[DFT (r2SCAN)] NiCu2Sn (space group #123): lowest optical phonon frequency at Γ (imaginary shown as negative) = 128.7 cm^-1, mean linear expansion coefficient α at room temperature = 16.49 10⁻⁶/K, average Grüneisen parameter at room temperature = 2.442, constant-pressure heat capacity (Cp) at room temperature = 100.20 J/(mol K), standard entropy at 298.15 K = 145.32 J/(mol K)
[DFT (r2SCAN)] BaAu (space group #62): entropy of lattice vibrations at 50 K = 30.4 J/(mol K), entropy of lattice vibrations at 100 K = 60.0 J/(mol K), entropy of lattice vibrations at 200 K = 93.4 J/(mol K), entropy of lattice vibrations at 298 K = 113.0 J/(mol K), entropy of lattice vibrations at 600 K = 147.8 J/(mol K), entropy of lattice vibrations at 1000 K = 173.2 J/(mol K)
[DFT (r2SCAN)] Y2Ru12Si7 (space group #174): E_above_hull = 40 meV/atom, cohesive energy per atom = 6.16 eV atom⁻¹, density of states at the Fermi level = 0.90 per eV per atom, unrenormalised electronic heat capacity coefficient = 44.5 mJ/(mol K²), density ρ = 8.53 g/cm3
[PBEsol+DMFT at 600 K with a fixed double counting] La12Ni7 (space group #204), double counting: fixed, bands: pbesol, kelvin: 600: percentage of magnetic-ion-derived states at the poorer edge of the DMFT gap E_g, reported as 0 if E_g is zero or set by a wide band = 0.00 %, electronic heat capacity coefficient by DMFT = 53 mJ/(mol K²)
[PBEsol+DMFT] La3Co2Ni4 (space group C2/m), (010) surface, 4.0 Å film: Sommerfeld parameter γ = 116.10 mJ/(mol K²)
[PBEsol+DMFT] LaNiSiN (space group #129): Sommerfeld parameter γ = 4.440 mJ/(mol K²)
[DFT (r2SCAN)] MgSi (space group #63): E_above_hull = 157 meV/atom, cohesive energy per atom = 3.19 eV atom⁻¹, density of states at the Fermi level = 0.28 per eV per atom, unrenormalised electronic heat capacity coefficient = 1.32 mJ/(mol K²), density ρ = 2.33 g/cm3
[r²SCAN+rVV10] amorphous Se31As26Ge26Ga17 (remark: a learned potential made the glass): vibrational entropy at room temperature = 4.49 k_B per atom, ZPE = 28.8 meV/atom
[DFT (r2SCAN)] Rh2NbSn (space group #139): E_above_hull = 65 meV/atom, cohesive energy per atom = 5.64 eV atom⁻¹, density of states at the Fermi level = 0.56 per eV per atom, unrenormalised electronic heat capacity coefficient = 5.32 mJ/(mol K²), density ρ = 10.75 g/cm3, ΔE_f with SOC = -0.496 eV atom⁻¹
[r²SCAN+rVV10] RbTl2NpCl8 (space group #10): E_above_hull = 110 meV/atom, cohesive energy per atom = 3.46 eV atom⁻¹, density of states at the Fermi level = 0.16 per eV per atom, unrenormalised electronic heat capacity coefficient = 4.7 mJ/(mol K²), density ρ = 4.54 g/cm3, ΔE_f with SOC = -1.682 eV atom⁻¹
[DFT (r2SCAN)] Zr3Ni4Bi4 (space group #121): entropy of lattice vibrations at 50 K = 43 J/(mol K), entropy of lattice vibrations at 100 K = 138 J/(mol K), entropy of lattice vibrations at 200 K = 289 J/(mol K), entropy of lattice vibrations at 298 K = 390 J/(mol K), entropy of lattice vibrations at 600 K = 578 J/(mol K), entropy of lattice vibrations at 1000 K = 717 J/(mol K)
[DFT (r2SCAN)] Fe2AlB2 MAB phase: E_above_hull = 0.0 meV/atom, cohesive energy per atom = 5.37 eV atom⁻¹, density of states at the Fermi level = 0.13 per eV per atom, unrenormalised electronic heat capacity coefficient = 1.55 mJ/(mol K²), density ρ = 5.88 g/cm3
[DFT (r2SCAN)] CaCoGa3 (space group C2/m): E_above_hull = 80 meV/atom, cohesive energy per atom = 3.42 eV atom⁻¹, density of states at the Fermi level = 0.30 per eV per atom, unrenormalised electronic heat capacity coefficient = 3.50 mJ/(mol K²), density ρ = 5.83 g/cm3
[r²SCAN+rVV10] SnAs2Te4 (space group #63): E_above_hull = 64 meV/atom, cohesive energy per atom = 2.83 eV atom⁻¹, density of states at the Fermi level = 0.02 per eV per atom, unrenormalised electronic heat capacity coefficient = 0.42 mJ/(mol K²), density ρ = 6.33 g/cm3, ΔE_f with SOC = -0.020 eV atom⁻¹
[DFT (r2SCAN)] EuIr2P2 (space group P3221): entropy of lattice vibrations at 50 K = 18.5 J/(mol K), entropy of lattice vibrations at 100 K = 55.0 J/(mol K), entropy of lattice vibrations at 200 K = 113.5 J/(mol K), entropy of lattice vibrations at 298 K = 155.5 J/(mol K), entropy of lattice vibrations at 600 K = 237.5 J/(mol K), entropy of lattice vibrations at 1000 K = 300.0 J/(mol K)
[DFT (r2SCAN)] Ti3Ni12Zn (space group #123): E_above_hull = 0.0 meV/atom, cohesive energy per atom = 4.84 eV atom⁻¹, density of states at the Fermi level = 0.34 per eV per atom, unrenormalised electronic heat capacity coefficient = 12.6 mJ/(mol K²), density ρ = 8.40 g/cm3
[DFT (r2SCAN)] Zr4W3 (space group #191): E_above_hull = 114 meV/atom, cohesive energy per atom = 6.64 eV atom⁻¹, density of states at the Fermi level = 0.85 per eV per atom, unrenormalised electronic heat capacity coefficient = 13.93 mJ/(mol K²), density ρ = 11.04 g/cm3, ΔE_f with SOC = 0.036 eV atom⁻¹
[PBEsol+DMFT] BeCu3S4 (space group #215): Sommerfeld parameter γ = 9.040 mJ/(mol K²)
[PBEsol+DMFT] Ti4RhAu3 (space group #139): Sommerfeld parameter γ = 27.816 mJ/(mol K²)
[DFT (r2SCAN)] SrCu2O2 (space group I41/amd): B_static = 76 GPa, B(0 K) = 74 GPa, B(300 K) = 71 GPa, heat capacity at constant pressure (T = 300 K) = 108.5 J/(mol K), gravimetric heat capacity (T = 300 K) = 0.439 kJ/(kg K)
[DFT (r2SCAN)] BaCu2BSe4 (space group I-42m): E_above_hull = 70 meV/atom, cohesive energy per atom = 3.98 eV atom⁻¹, density of states at the Fermi level = 0.60 per eV per atom, unrenormalised electronic heat capacity coefficient = 11.36 mJ/(mol K²), density ρ = 5.68 g/cm3
[DFT (r2SCAN)] Hf2N (space group P42/mnm): E_above_hull = 13 meV/atom, cohesive energy per atom = 7.19 eV atom⁻¹, density of states at the Fermi level = 0.40 per eV per atom, unrenormalised electronic heat capacity coefficient = 2.85 mJ/(mol K²), density ρ = 13.37 g/cm3, ΔE_f with SOC = -1.349 eV atom⁻¹
[PBEsol+DMFT] MoIr (space group #123): Sommerfeld parameter γ = 2.708 mJ/(mol K²)
[r²SCAN+rVV10] BaSnS3 (space group #62): entropy of lattice vibrations at 50 K = 18.5 J/(mol K), entropy of lattice vibrations at 100 K = 56.0 J/(mol K), entropy of lattice vibrations at 200 K = 119.5 J/(mol K), entropy of lattice vibrations at 298 K = 164.5 J/(mol K), entropy of lattice vibrations at 600 K = 248.0 J/(mol K), entropy of lattice vibrations at 1000 K = 311.0 J/(mol K)
[DFT (r2SCAN)] Y3IrB7 (space group #63): E_above_hull = 53 meV/atom, cohesive energy per atom = 6.38 eV atom⁻¹, density of states at the Fermi level = 0.21 per eV per atom, unrenormalised electronic heat capacity coefficient = 5.5 mJ/(mol K²), density ρ = 6.88 g/cm3, ΔE_f with SOC = -0.666 eV atom⁻¹
[DFT (r2SCAN)] Mg2PtSi (space group #194): entropy of lattice vibrations at 50 K = 9.6 J/(mol K), entropy of lattice vibrations at 100 K = 34.0 J/(mol K), entropy of lattice vibrations at 200 K = 80.0 J/(mol K), entropy of lattice vibrations at 298 K = 114.0 J/(mol K), entropy of lattice vibrations at 600 K = 180.0 J/(mol K), entropy of lattice vibrations at 1000 K = 230.0 J/(mol K)
[r²SCAN+rVV10] ZnCl2 (space group #137): entropy of lattice vibrations at 50 K = 16.5 J/(mol K), entropy of lattice vibrations at 100 K = 41.1 J/(mol K), entropy of lattice vibrations at 200 K = 79.8 J/(mol K), entropy of lattice vibrations at 298 K = 106.5 J/(mol K), entropy of lattice vibrations at 600 K = 156.6 J/(mol K), entropy of lattice vibrations at 1000 K = 194.4 J/(mol K) [experimental value: ZnCl2 (α, I-42d): standard entropy = 111.5 J/(mol K) (298 K)]
[PBEsol+DMFT] Ti6PdSn (space group #143): Sommerfeld parameter γ = 22.544 mJ/(mol K²)
[DFT (r2SCAN)] CaMg9Ni3 (space group #12): E_above_hull = 66 meV/atom, cohesive energy per atom = 2.47 eV atom⁻¹, density of states at the Fermi level = 0.49 per eV per atom, unrenormalised electronic heat capacity coefficient = 15.1 mJ/(mol K²), density ρ = 2.90 g/cm3
[r²SCAN+rVV10] K3NpZr2Te6 (space group P-1): cohesive energy per atom = 4.13 eV atom⁻¹, density of states at the Fermi level = 0.30 per eV per atom, unrenormalised electronic heat capacity coefficient = 8.4 mJ/(mol K²), density ρ = 5.46 g/cm3, ΔE_f with SOC = -1.219 eV atom⁻¹
[PBEsol+DMFT] ZrTi2Si6 (space group #21): Sommerfeld parameter γ = 9.594 mJ/(mol K²)
[DFT (r2SCAN)] K2PdF6 (space group #164): constant-volume heat capacity at 50 K = 54.9 J/(mol K), constant-volume heat capacity at 100 K = 111.6 J/(mol K), constant-volume heat capacity at 200 K = 166.5 J/(mol K), constant-volume heat capacity at 298 K = 190.8 J/(mol K), constant-volume heat capacity at 600 K = 214.2 J/(mol K), constant-volume heat capacity at 1000 K = 220.5 J/(mol K)